{"compound": "Mn2NiIr9", "space_group": "P4/mmm", "method": "r²SCAN", "magnitude of m_s(Mn) with SOC [μ_B]": 3.36, "magnitude of m_s(Ni) with SOC [μ_B]": 0.88}
{"compound": "SnCo2La2Si", "space_group": "P4mm, tetragonal", "method": "r²SCAN", "magnitude of m_s(Co) with SOC [μ_B]": 1.46, "total spin moment (SOC included) [μB per formula unit]": 2.82}
{"compound": "CsGdTe2", "space_group": "P63/mmc", "method": "r²SCAN+rVV10", "magnitude of m_s(Gd) with SOC [μ_B]": 7.01}
{"compound": "PtCo2Hf2", "space_group": "P4/mbm, tetragonal", "method": "r²SCAN", "magnitude of m_s(Co) with SOC [μ_B]": 1.06, "total spin moment (SOC included) [μB per formula unit]": 1.53}
{"compound": "IrMnSi", "space_group": "P-62m, hexagonal", "method": "r²SCAN", "magnitude of m_s(Mn) with SOC [μ_B]": 3.77, "magnitude of m_s(Ir) with SOC [μ_B]": 0.20, "total spin moment (SOC included) [μB per formula unit]": 3.92}
{"compound": "HgCu2Cs3F9", "space_group": "P-3m1, trigonal", "method": "r²SCAN", "magnitude of m_s(Cu) with SOC [μ_B]": 0.76, "total spin moment (SOC included) [μB per formula unit]": 1.99}
{"compound": "MnAgTlCl4", "space_group": "P21/m, monoclinic", "method": "r²SCAN+U+rVV10", "magnitude of m_s(Mn) with SOC [μ_B]": 4.30}
{"compound": "NpCuBa2S5", "space_group": "Cmc21, orthorhombic", "method": "r²SCAN+rVV10", "magnitude of m_s(Cu) with SOC [μ_B]": 0.17, "magnitude of m_s(Np) with SOC [μ_B]": 2.39}
{"compound": "CoSr2SbO6", "space_group": "I4/mmm, tetragonal", "method": "r²SCAN+U", "magnitude of m_s(Co) with SOC [μ_B]": 2.98}
{"compound": "NpNF", "space_group": "Pmmn", "method": "r²SCAN", "magnitude of m_s(Np) with SOC [μ_B]": 2.49, "total spin moment (SOC included) [μB per formula unit]": 2.87}
{"compound": "Li2USnCl8", "space_group": "P-1", "method": "r²SCAN+U", "magnitude of m_s(U) with SOC [μ_B]": 1.76, "total spin moment (SOC included) [μB per formula unit]": 1.90}
{"compound": "6H-B NiBa3Sb2O9", "method": "r²SCAN+U", "magnitude of m_s(Ni) with SOC [μ_B]": 1.68}